First-principles data

Within HSE06, with the vacuum from r2SCAN+rVV10, the (101) surface of Zn2SbI (space group I-42d) is found to have a surface ionisation energy by HSE06 of 5.51 eV and a surface electron affinity by HSE06 of 3.45 eV.

ThZnPN(0001) (space group R3̄m) (atoms: as cut) was studied in HSE06, with the vacuum from r2SCAN+rVV10, where its surface ionisation energy by HSE06 equals 4.15 eV and its surface electron affinity by HSE06 equals 2.32 eV.

The (010) surface of CuAlS2 (space group Cm) was studied in HSE06, with the vacuum from r2SCAN+rVV10, where its surface ionisation energy by HSE06 equals 5.72 eV and its surface electron affinity by HSE06 at the most stable face equals 3.41 eV.

Within HSE06, with the vacuum from r2SCAN+rVV10, K₂CdBr₂F₂(001) (space group I4/mmm) is found to have a surface ionisation energy by HSE06 of 7.68 eV and a surface electron affinity by HSE06 of 3.05 eV.